Calculated properties

At the PET-OMat-S (machine-learned potential) level, Mg2CoZn2Ag (space group C2/m) shows an enthalpy of formation of -0.10 eV atom⁻¹.
According to r2SCAN, LiIr3 (space group Imm2) has an enthalpy of formation of -0.20 eV atom⁻¹.
At the r2SCAN+U+rVV10 level, Cu(NH3)2CO3 (space group P21/c) shows an enthalpy of formation of -0.76 eV atom⁻¹.
According to r2SCAN, Rb2GeW3O12 (space group C2) has an enthalpy of formation of -2.29 eV atom⁻¹.